formula & space group & theory & result \\
\hline
MgAlF$_5$ (magnesium aluminum fluoride) & Immm, #71 & r²SCAN & Al quadrupolar coupling constant C$_Q$ (absolute value) 2.74 MHz; highest-frequency Al NQR line 0.823 MHz \\
Ba$_2$CoCuN (barium cobalt copper nitride) & P4/mmm, #123 & r²SCAN & Co quadrupolar coupling constant C$_Q$ (absolute value) 10.6 MHz; highest-frequency Co NQR line 2.28 MHz; V$_{zz}$(Cu) -1.49 ×10²¹ V/m²; Cu quadrupolar asymmetry parameter η$_Q$ 0.00; Cu quadrupolar coupling constant C$_Q$ (absolute value) 7.92 MHz; highest-frequency Cu NQR line 3.96 MHz \\
Hf$_2$Ce$_2$O$_5$S$_2$ & I4/mmm, #139 & r²SCAN & S quadrupolar coupling constant C$_Q$ (absolute value) 0.594 MHz; highest-frequency S NQR line 0.307 MHz \\
Rb$_2$ZrP$_2$O$_8$ & P-3, #147 & r²SCAN & Zr quadrupolar coupling constant C$_Q$ (absolute value) 5.61 MHz; highest-frequency Zr NQR line 1.68 MHz; V$_{zz}$(P) -2.82 ×10²¹ V/m²; P quadrupolar asymmetry parameter η$_Q$ 0.00 \\
MnMoSe$_4$ (manganese molybdenum selenide) & P-6m2, #187 & r2SCAN+rVV10 & Mo quadrupolar coupling constant C$_Q$ (absolute value) 4.16 MHz; highest-frequency Mo NQR line 1.25 MHz \\
Sc-Zr-Mn-Bi compound Sc$_3$Zr$_3$MnBi$_2$ & P-62m, #189 & r²SCAN & Zr quadrupolar coupling constant C$_Q$ (absolute value) 9.51 MHz; highest-frequency Zr NQR line 2.54 MHz; V$_{zz}$(Mn) -1.54 ×10²¹ V/m²; Mn quadrupolar asymmetry parameter η$_Q$ 0.05; Mn quadrupolar coupling constant C$_Q$ (absolute value) 12.3 MHz; highest-frequency Mn NQR line 3.68 MHz \\
SrCaGaGe & Amm2 & r²SCAN & Ca quadrupolar coupling constant C$_Q$ (absolute value) 1.20 MHz; highest-frequency Ca NQR line 0.257 MHz; V$_{zz}$(Ga) -3.27 ×10²¹ V/m²; Ga quadrupolar asymmetry parameter η$_Q$ 0.21; Ga quadrupolar coupling constant C$_Q$ (absolute value) 13.5 MHz; highest-frequency Ga NQR line 6.80 MHz \\
Mn-Cu compound MnCu$_4$ & I4/m, #87 & r²SCAN & Cu quadrupolar coupling constant C$_Q$ (absolute value) 3.86 MHz; highest-frequency Cu NQR line 1.99 MHz \\